Simulation summary

NaCe₂P₃O₁₂ (Cc, no. 9) / r2SCAN / average Bader volume per Na atom: 9.5 Å3 / average Bader volume per Ce atom: 14.9 Å3 / average Bader volume per P atom: 2.8 Å3 / average Bader volume per O atom: 14.7 Å3
PdSr₂Na₃O₆ (C2/m, no. 12) / r2SCAN / average Bader volume per Na atom: 8.7 Å3 / average Bader volume per Sr atom: 16.5 Å3 / average Bader volume per Pd atom: 11.2 Å3 / average Bader volume per O atom: 16.2 Å3